Simulation summary

AlCo2Ti2 (space group P4/mbm, No. 127) was studied in MACE-MPA-0 (machine-learned potential), where its ΔEf equals -0.4 eV atom⁻¹. Bi3AsO6 (space group P21, No. 4) was studied in r2SCAN, where its ΔEf equals -1.3 eV atom⁻¹. Pu2CeH8 (space group Immm, No. 71) was studied in r2SCAN, where its ΔEf equals -0.6 eV atom⁻¹. Within PBEsol, LuAlO3 (space group R32) is found to have a ΔEf of -3.2 eV atom⁻¹. Within HSE06, Ta2Mo (space group Fmmm) (remark: doubtful: it includes the strain energy of another functional's geometry) is found to have a ΔEf of -0.1 eV atom⁻¹. Within LDA, AlNaS2 (space group C2/c, No. 15) is found to have a ΔEf of -1.3 eV atom⁻¹. RbGeSbBr6 (space group P312, No. 149) was studied in PBEsol+D3(BJ) (remark: doubtful: it includes the strain energy of another functional's geometry), where its ΔEf equals -1.2 eV atom⁻¹. BiYO4 (space group P21/c, No. 14) was studied in r2SCAN, where its ΔEf equals -2.2 eV atom⁻¹. PbSiGe16C2 (space group Pm, No. 6) was studied in PET-MAD-S 1.6 (machine-learned potential), where its ΔEf equals 0.3 eV atom⁻¹. Within r²SCAN+rVV10, C15H13N3O2S (space group P-1, No. 2) is found to have a ΔEf of -0.1 eV atom⁻¹. Within r²SCAN+rVV10, ScSeS (space group Pnma, No. 62) is found to have a ΔEf of -1.6 eV atom⁻¹. Within r2SCAN, RbK2ScCl6 (space group R-3) is found to have a ΔEf of -2.4 eV atom⁻¹. Within r2SCAN, MoZr (space group Imma, No. 74) is found to have a ΔEf of 0.0 eV atom⁻¹. A randomly mixed alloy of CuAlxSc1−xO2 (x = 0.367) (space group R-3m, No. 166) was studied in r2SCAN, where its ΔEf equals -2.4 eV atom⁻¹. Within PBEsol, Sn2PbCdS4 (space group Cmmm) is found to have a ΔEf of -0.5 eV atom⁻¹. Within r2SCAN, CaNiF6 (space group R-3) is found to have a ΔEf of -2.7 eV atom⁻¹.